Computed values

1. CsSmSiS4 [P212121]: r2SCAN+rVV10 mass-specific isochoric heat capacity at 298 K 0.351 J g⁻¹ K⁻¹
2. Ca₂OTe [P4/nmm, No. 129]: DFT-r2SCAN mass-specific isochoric heat capacity at 298 K 0.403 J g⁻¹ K⁻¹
3. CdSeO₄ [Pmn2₁, No. 31]: DFT-r2SCAN mass-specific isochoric heat capacity at 298 K 0.438 J g⁻¹ K⁻¹
4. Ag2InGaTe2Se2 [C2]: r2SCAN+rVV10 mass-specific isochoric heat capacity at 298 K 0.237 J g⁻¹ K⁻¹
5. NaBaBO₃ [C2/m, No. 12]: DFT-r2SCAN mass-specific isochoric heat capacity at 298 K 0.496 J g⁻¹ K⁻¹
6. Sc₂Zr₅O₁₃ [R3, No. 146]: DFT-r2SCAN mass-specific isochoric heat capacity at 298 K 0.502 J g⁻¹ K⁻¹
7. Ba₂CoInO₅ [P2₁, No. 4]: r2SCAN+U mass-specific isochoric heat capacity at 298 K 0.361 J g⁻¹ K⁻¹
8. K6Si2O7 [P21/c]: DFT-r2SCAN mass-specific isochoric heat capacity at 298 K 0.732 J g⁻¹ K⁻¹